Simulation summary

We ran DFT (r2SCAN) on Sr3MgGa2 in P4/mmm and found that its unit-cell volume is 189.1 Å³, its number of atoms in the cell is 6 and its volume per atom is 31.52 Å³. We ran DFT (r2SCAN) on CuIr$_{4}$Re$_{3}$ in P$\bar{6}$m2, hexagonal and found that its cell volume is 112.7 Å³ and its number of formula units Z is 1. We ran PET-OMat-S (machine-learned potential) on ZrGeSb in P4/nmm, tetragonal and found that its unit-cell volume is 128.2 Å³ and its number of atoms in the cell is 6. We ran DFT-PBEsol on UBaRa$_{2}$O$_{6}$ in P2$_{1}$/c, monoclinic and found that its unit cell volume (Z = 2) is 374.6 Å³. When MgSc$_{2}$Si$_{2}$ in P4/mbm, tetragonal is calculated with r2SCAN+rVV10, the unit cell volume is 185.6 Å³ and the number of formula units Z is 2. We ran DFT (r2SCAN) on Cu$_{4}$Pt$_{7}$ in P1, triclinic and found that its cell volume V (11 atoms) is 154.9 Å³. When Pt$_{2}$Ti$_{2}$SiGe in P$\bar{4}$m2, tetragonal is calculated with mBEEF, the conventional cell volume is 100.9 Å³, the number of formula units Z is 1 and the volume per atom is 16.82 Å³. When VNb$_{4}$N$_{5}$ in P$\bar{6}$m2, hexagonal is calculated with DFT (LDA), the unit cell volume is 100.5 Å³ and the number of formula units Z is 1. When NOF$_{3}$ in R3m, rhombohedral is calculated with HSE06+D3, the volume of the conventional unit cell (hexagonal axes, 15 atoms) is 253.2 Å³ and the volume per atom is 16.88 Å³. When InAgRbCsBr$_{6}$ in F$\bar{4}$3m, cubic is calculated with PET-MAD-S 1.6 (machine-learned potential), the cell volume V (Z = 4) is 1334 Å³. We ran DFT (r2SCAN) on GeO$_{2}$ in Pnma, orthorhombic and found that its conventional cell volume (12 atoms) is 120.9 Å³. We ran r2SCAN+SOC on GaIn$_{2}$Y$_{6}$P$_{3}$ in C2/m, monoclinic and found that its unit cell volume (24 atoms) is 616.3 Å³ and its volume per atom is 25.68 Å³. When B1 MnO is calculated with SevenNet-0 (machine-learned potential) (remark: not the ground state), the unit cell volume is 91.47 Å³ and the number of formula units Z is 4. We ran DFT-PBEsol on Au$_{5}$Ba in P6/mmm, hexagonal and found that its unit cell volume (6 atoms) is 134.1 Å³ and its volume per atom is 22.35 Å³. We ran DFT-PBEsol on purple plague (Al$_{2}$Au) and found that its conventional cell volume (12 atoms) is 216.4 Å³. When SnAlRu$_{3}$Y in P6$_{3}$/mmc, hexagonal is calculated with MACE-MPA-0 (machine-learned potential), the volume of the unit cell (12 atoms) is 218.0 Å³. When TiRu in R$\bar{3}$m, rhombohedral is calculated with DFT (LDA), the unit cell volume (hexagonal axes) is 82.68 Å³ and the number of formula units Z is 3. We ran MS0 on CaGeP$_{2}$ in I$\bar{4}$2d, tetragonal and found that its conventional cell volume (16 atoms) is 375.0 Å³. We ran r2SCAN+D3(BJ) on NbZrS$_{3}$Te in Cm, monoclinic and found that its volume of the conventional unit cell (12 atoms) is 275.2 Å³. When Ga$_{3}$In$_{2}$As$_{3}$Sb$_{2}$ in Cm, monoclinic is calculated with DFT-PBE, the cell volume is 570.7 Å³ and the number of formula units Z is 2. When EuI$_{2}$ in Pnma, orthorhombic is calculated with DFT (r2SCAN), the conventional cell volume (Z = 4) is 508.1 Å³ and the volume per atom is 42.34 Å³. We ran DFT (r2SCAN) on ZnCu$_{2}$B$_{2}$S$_{5}$ in P2$_{1}$, monoclinic and found that its volume of the conventional unit cell (20 atoms) is 314.0 Å³. When PdRb$_{2}$F$_{3}$Br in Amm2, orthorhombic is calculated with SevenNet-l3i5 (machine-learned potential), the conventional cell volume (14 atoms) is 342.0 Å³. When antifluorite Na$_{2}$S is calculated with vdW-DF, the volume of the unit cell is 293.4 Å³ and the number of formula units Z is 4. We ran DFT-PBEsol on 4H-Si and found that its cell volume V is 160.4 Å³ and its number of atoms in the cell is 8. We ran DFT (r2SCAN) on SnPb$_{5}$Te$_{6}$ in C2/m, monoclinic and found that its volume of the conventional unit cell is 827.2 Å³ and its number of atoms in the cell is 24. When TaTiCN in R3m, rhombohedral is calculated with DFT-PBE, the unit cell volume (hexagonal axes, 12 atoms) is 126.2 Å³. We ran optB88-vdW on HfBaN$_{2}$ in P4/nmm, tetragonal and found that its volume of the unit cell (8 atoms) is 143.3 Å³. When BaCaSiBi in Pmmm, orthorhombic is calculated with DFT-PBEsol, the unit cell volume (Z = 1) is 118.4 Å³ and the volume per atom is 29.60 Å³. We ran DFT-PBE on α-quartz SiO$_{2}$ in P3$_{2}$21, trigonal and found that its cell volume is 120.1 Å³, its number of atoms in the cell is 9 and its volume per atom is 13.35 Å³. When ThZnTeO$_{6}$ in P$\bar{3}$1c, trigonal is calculated with hybrid DFT (HSE06), the unit cell volume (Z = 2) is 236.2 Å³. When Y2NH2 in P-3m1 is calculated with optB86b-vdW, the conventional cell volume is 63.00 Å³ and the number of atoms in the cell is 5.